Calculated properties

Q: What does LDA give for lead incorporated on the tin sublattice (PbSn) (next to 3 Ge and 1 Sn) in Ge3 Sn2 (space group Cm) (1 of 12 replaced)?
A: The DOS within ~0.4 eV of EF is 0.096 states/eV per atom.

Task: estimate the HSE06 result for Pd1 Pt4 V1 (space group C2/m).
Answer: DOS within ~0.4 eV of EF 0.741 states/eV per atom

Q: What does r²SCAN+rVV10 give for iridium incorporated on the zirconium sublattice (IrZr) in AlB2-type ZrB₂ (space group P6/mmm) (1 of 8 replaced)?
A: The DOS within ~0.4 eV of EF is 0.215 states/eV per atom.

Task: estimate the PBEsol result for zirconium incorporated on the hafnium sublattice (ZrHf) (3-fold site) in Bi2 Hf4 P1 Sb1 (space group P3̄m1) (25% Zr-doped).
Answer: DOS within ~0.4 eV of EF 0.312 states/eV per atom

Task: estimate the OFR2 result for Nb3WSeTe7 (space group R3m).
Answer: DOS within ~0.4 eV of EF 0.614 states/eV per atom

Task: estimate the v2-sregTM result for Co2 Ni9 Rh1 (space group P4/mmm).
Answer: DOS within ~0.4 eV of EF 1.243 states/eV per atom, spin polarisation near the Fermi level -66.41 % and highest spin moment of any atom 1.830 Bohr magnetons

Q: What does HSE06 give for Ca1 Cu2 Ge2 Sc1 (space group P3̄m1)?
A: The DOS within ~0.4 eV of EF is 0.294 states/eV per atom.

Q: What does HSE06 give for Sc substituting for Hf in HfZr3Bi4 (space group Pmmn) (1 in 4)?
A: The DOS within ~0.4 eV of EF is 0.466 states/eV per atom.

Task: estimate the r2SCAN result for neutral antisite titanium on the antimony sublattice (TiSb) in Ga3 Hf3 Sb3 Ti7 (space group P6̄2m) (32-site supercell).
Answer: DOS within ~0.4 eV of EF 0.756 states/eV per atom

Task: estimate the HSE12 result for Ge3 Si1 Ti2 (space group C222).
Answer: DOS within ~0.4 eV of EF 0.261 states/eV per atom

Q: What does PBEsol give for Co4Pd4PtRu4 (space group I4/m) (on the lattice of Co4Pd4PtNi4)?
A: The DOS within ~0.4 eV of EF is 1.235 states/eV per atom, the spin polarisation near the Fermi level is -20.25 % and the highest spin moment of any atom is 1.275 Bohr magnetons.

Q: What does HSEsol give for N1 O11 V4 W2 (space group Cm)?
A: The DOS within ~0.4 eV of EF is 0.007 states/eV per atom and the highest spin moment of any atom is 1.599 Bohr magnetons.

Task: estimate the LDA result for nitrogen incorporated on the oxygen sublattice (NO) (site 1 of 9) in O1 Ti1 (space group Pm) (1 of 18 replaced).
Answer: DOS within ~0.4 eV of EF 0.206 states/eV per atom

Task: estimate the PBEsol result for C2 N2 Nb3 Ti1 (space group R3m).
Answer: DOS within ~0.4 eV of EF 0.331 states/eV per atom

Task: estimate the HSE06 result for In2 La1 Pd1 (space group Cmcm).
Answer: DOS within ~0.4 eV of EF 0.480 states/eV per atom and maximum phonon frequency at Γ (simulation cell) 153.3 cm^-1

Task: estimate the HISS result for Ag1 Cu5 Pt4 (space group Pmmm).
Answer: DOS within ~0.4 eV of EF 0.327 states/eV per atom

Q: What does MS0 give for Co2P (space group Fm-3m)?
A: The DOS within ~0.4 eV of EF is 0.430 states/eV per atom.

Task: estimate the revTPSS result for Cu7 La1 O12 (space group Im3̄).
Answer: DOS within ~0.4 eV of EF 0.419 states/eV per atom

Q: What does LDA give for chlorine incorporated on the selenium sublattice (ClSe) (site 1 of 4) in S2 Se2 Ta1 W1 (space group Pm) (1 of 8 replaced)?
A: The DOS within ~0.4 eV of EF is 0.382 states/eV per atom.

Task: estimate the HSE06 result for Cr1 Mn1 Re1 Ta4 W1 (space group Pm) (m/n superlattice, m = 2, n = 2).
Answer: DOS within ~0.4 eV of EF 0.483 states/eV per atom

Q: What does OFR2 give for antimony incorporated on the selenium sublattice (SbSe) (4-fold site) in Np2 Se5 (space group P4₂/nmc) (5% Sb-doped)?
A: The DOS within ~0.4 eV of EF is 1.066 states/eV per atom, the spin polarisation near the Fermi level is 77.30 %, the net spin magnetic moment per cell is 25.01 Bohr magnetons and the highest spin moment of any atom is 3.369 Bohr magnetons.

Q: What does LDA give for zinc incorporated on the palladium sublattice (ZnPd) (site 1 of 3) in Cu1 Ga3 Pd4 Sr2 (space group P4̄m2) (25% Zn-doped)?
A: The DOS within ~0.4 eV of EF is 0.462 states/eV per atom.

Task: estimate the PBEsol result for a neutral vacant carbon site (VC) in Al1 C1 Ti2 (space group R3̄m) (28-site supercell).
Answer: DOS within ~0.4 eV of EF 0.585 states/eV per atom

Task: estimate the r2SCAN result for W substituting for Ti (site 2 of 2) in Ti3SnC (space group C2/m) (1 in 18).
Answer: DOS within ~0.4 eV of EF 0.858 states/eV per atom